Simulation summary

Ba2Ru3O9 (space group I23)
functional: r2SCAN meta-GGA
cell volume: 831.6 Å³
number of atoms in the cell: 56

LaNbO6PbZn (space group R3)
functional: MACE-MPA-0 (machine-learned potential)
cell volume (hexagonal axes, Z = 3): 411.9 Å³
volume per atom: 13.73 Å³

InGa2AlAs4 (space group Amm2)
functional: MACE-MPA-0 (machine-learned potential)
cell volume: 401.6 Å³
number of formula units Z: 2

Al2NiPt (space group Pmn2_1)
functional: DFT (PBE)
cell volume (Z = 2): 112.5 Å³